First-principles data

Formula  Symmetry  Theory  Result
PbLaS2F  P4/nmm  PBEsol  volume of the unit cell 233.9 Å³; number of formula units Z 2
Li5SnP3  C2/c, no. 15  r2SCAN  unit cell volume 638.6 Å³; number of formula units Z 4; volume per atom 17.74 Å³
Mg3ZnO4  P-6m2, no. 187  r2SCAN  volume of the unit cell 88.35 Å³; number of formula units Z 1
Bi3O4I  P4/mmm  LAK  volume of the unit cell (Z = 1) 161.9 Å³
LaPt  Cmcm, no. 63  r2SCAN  conventional cell volume 202.2 Å³; number of atoms in the cell 8
La2HfZrPt2  Ibam  PET-MAD-S 1.6 (machine-learned potential)  cell volume V 613.0 Å³; number of formula units Z 4; volume per atom 25.54 Å³
Ni2Cu3Al3  P-62m, no. 189  PBEsol  unit-cell volume 98.01 Å³; number of atoms in the cell 8
Zn6Se2TeS3  P1  PET-MAD-S 1.6 (machine-learned potential)  cell volume (12 atoms) 263.8 Å³
Li2SrMg2P  Cmcm, no. 63  r2SCAN  conventional cell volume 528.2 Å³; number of formula units Z 4
alpha-potassium nitrate  Pnma, no. 62  PBE  volume of the unit cell (20 atoms) 340.0 Å³
GaAl2BSb4  Pm  r2SCAN+SOC  unit cell volume 209.7 Å³; number of formula units Z 1
Pt3PdCo2Si6  Pmm2, no. 25  PET-OMat-S (machine-learned potential)  cell volume V 163.1 Å³; number of atoms in the cell 12
PtPdGeSi  P21/m  PET-OMat-S (machine-learned potential)  volume of the conventional unit cell 128.4 Å³; number of formula units Z 2
NaPrSe2  R-3m, no. 166  r2SCAN  unit cell volume (hexagonal axes) 330.4 Å³; number of atoms in the cell 12
Zn2SnSiO6  R3  PBEsol  cell volume V (hexagonal axes) 296.1 Å³; number of atoms in the cell 30
B5N4P  R3m, no. 160  PBE  volume of the conventional unit cell (hexagonal axes, Z = 3) 209.3 Å³; volume per atom 6.977 Å³
Hf2CSi  R-3m  MACE-MPA-0 (machine-learned potential)  unit-cell volume (hexagonal axes, 12 atoms) 187.0 Å³
GaAl3P3Sb  Pmm2  GFN1-xTB (tight binding)  unit cell volume 180.1 Å³; number of atoms in the cell 8
IrRhCo2  R-3m, no. 166  PBEsol  unit-cell volume (hexagonal axes, 12 atoms) 147.8 Å³
ScPS2Se2  C2  WC  volume of the conventional unit cell 286.2 Å³; number of formula units Z 2
Lu2O2ClF  P4/nmm, no. 129  optB86b-vdW  cell volume V (Z = 2) 172.2 Å³
boron nitride (BN)  P-6m2, no. 187  rev-vdW-DF2  unit cell volume 35.54 Å³; number of formula units Z 2
rhombohedral gallium fluoride  -  PBE0  volume of the conventional unit cell (hexagonal axes, Z = 6) 292.6 Å³
Rb2KNaCu2As2  Pm, no. 6  PBEsol  unit-cell volume 220.2 Å³; number of formula units Z 1